DFT results

Compound & Space group & Case & Functional & Remark & Result \\
\hline
AgZn₅Al₂ & Pbam & - & r2SCAN meta-GGA & - & Ag 4d electron count per atom (filled states) 9.8; DOS-weighted average of E − E_F over occupied Ag 4d states -5.84 eV; Zn 3d electron count per atom (filled states) 10; DOS-weighted average of E − E_F over occupied Zn 3d states -7.93 eV; Al 3p electron count per atom (filled states) 3.2; DOS-weighted average of E − E_F over occupied Al 3p states -4.08 eV \\
ordered Sr₀.₇₅Ca₀.₂₅Se & P4/mmm & p-type carriers & HSE06 with spin–orbit coupling & - & thermopower S with 1e+18 carriers/cm³ at 300 K 493 μV/K; thermopower S with 1e+19 carriers/cm³ at 300 K 298 μV/K; thermopower S with 1e+20 carriers/cm³ at 300 K 124 μV/K; thermopower S with 1e+21 carriers/cm³ at 300 K 33 μV/K \\
Zn2V3O8 & P63mc & - & r2SCAN+U & has imaginary modes; without LO-TO splitting & highest Γ-point phonon frequency 743 1/cm \\
Mn₂FeNbO₆ & R3 & - & r2SCAN+U & - & maximum phonon frequency 765 1/cm; maximum longitudinal phonon frequency at the Gamma point 765 1/cm; ⟨ω_ph⟩ 332 1/cm; Debye temperature θ_D from the average phonon frequency 636 K; max. phononic bandgap width 51 1/cm; phonon zero-point energy E_ZP 61.7 meV/atom \\
NdS(100) [Fm3̄m] on top of Ni₂Si(100) [Pnma] & - & - & r2SCAN+rVV10 & - & W_sep 2.23 J/m^2; shortest nearest-neighbour distance across the interface 2.15 Å; Φ(NdS) − Φ(Ni₂Si) -2.13 eV \\
Y₇Co₂Se₂ & Imm2 & - & r2SCAN meta-GGA & - & plasma energy 1.06 eV; v_F,rms 1.30 ×10⁵ m/s; product of resistivity and mean free path 64.8 ×10⁻¹⁶ Ω m²; smallest intraband plasma frequency 0.48 eV; largest intraband plasma frequency 1.55 eV; best-axis ρλ 34.6 ×10⁻¹⁶ Ω m² \\
InMnVF₆ & P312 & neutral interstitial vanadium, 27-atom cell, from the pure elements & DFT (PBEsol) & - & formation energy 1.71 eV \\
CaIn(BO₃)₂ & R3̄ & - & r2SCAN meta-GGA & - & Im ε_inter at ħω = 3 eV 0.25; Im ε_inter at ħω = 5 eV 0.15 \\
CaPdZn₁₁ & C2/m & - & r2SCAN meta-GGA & - & Fermi-level DOS projected onto Ca 3d orbitals (per eV per Ca atom) 0.83; Fermi-level DOS projected onto Pd 4d orbitals (per eV per Pd atom) 0.18; Fermi-level DOS projected onto Zn 3d orbitals (per eV per Zn atom) 0.008 \\
KCuThSeS2 & Cmcm & - & r2SCAN+rVV10 & - & formation enthalpy -1.63 eV per atom \\
Y₂AlTe & Cmcm & - & r2SCAN+rVV10 & - & density of states at the Fermi level 0.60 per eV per atom \\
LaMgSi₃ & Cmcm & - & r2SCAN meta-GGA & - & absorption cross section per particle volume (C_abs/V) for a small sphere immersed in water, 400 to 700 nm 15 μm²/μm³; absorption cross section per particle volume (C_abs/V) for a small sphere immersed in water, 700 to 1350 nm 5.1 μm²/μm³ \\
Nb₂O₂(SO₄)₃ & Pna2₁ & tantalum replacing niobium (Ta_Nb), site 4a at 0.06 0.12 0 & r2SCAN with HSE06 band edges & - & number of unpaired spins in charge state +1 1; number of unpaired spins in charge state 0 0.00 \\
Na₂Cu₂Si₄O₁₁ & P1̄ & at 300 K & r2SCAN meta-GGA & - & lattice thermal conductivity along the a axis within a single 100 nm grain 3.3 W m-1 K-1; κ_L ∥ b (within one 100 nm grain) 2.5 W m-1 K-1; lattice thermal conductivity along the c axis within a single 100 nm grain 1.5 W m-1 K-1 \\
MnPtSO₆ & P3̄1c & - & r2SCAN+U & - & B_0 156 GPa \\
Fr₅CuO₂Po & P4/mmm & +0.5% uniaxial strain along [110] & r2SCAN meta-GGA & without LO-TO splitting & highest Γ-point phonon frequency 601 1/cm \\
Ba₄Ru₃O₁₀ & Cmce & - & r2SCAN shifted to the HSE06 gap & - & refractive index along the a axis at 589 nm 1.94; refractive index n_b at 589 nm 2.65; n_c(589 nm) 2.15 \\
Sr2CdAs2 & Cmc21 & - & r2SCAN meta-GGA & - & refractive index n_a (E ∥ a) 2.993; refractive index for light polarized along the b axis 2.970; n_c 2.949 \\
Y₃CuSiS₇ & P6₃ & yttrium vacancy (V_Y) & r2SCAN with HSE06 band edges & further charges may be stable & number of unpaired spins in charge state +3 0.00; number of unpaired spins in charge state +1 0.00; number of unpaired spins in charge state -2 1; number of unpaired spins in charge state -3 0.00 \\
CuZn₂GaTe₄ & I4̄2m & neutral tellurium vacancy (V_Te), Te-rich & r2SCAN+rVV10 & - & formation energy 3.02 eV \\
K₂AuLiS₂ & C2/m & - & DFT (PBEsol) & - & speed of sound (shear waves, polycrystal) 1.535 km s⁻¹; elastic Debye temperature θ_D 167.2 K \\
Ca₂SnO₄(010) [Pbam]/Si(100) [Fd3̄m] stack, fit 3 & - & - & r2SCAN+rVV10 with HSE06 band edges & - & barrier height for holes going from Ca₂SnO₄ to Si -3.81 eV; barrier height for electrons going from Si to Ca₂SnO₄ -0.455 eV \\
ordered CoNiGe₀.₅Si₀.₅ & P4mm & - & MACE-MPA-0 (machine-learned potential) & - & B_0 175 GPa \\
TbNi₂Ir₃ & P6/mmm & - & r2SCAN meta-GGA & 4f levels left out & calculated energy band gap 0.00 eV \\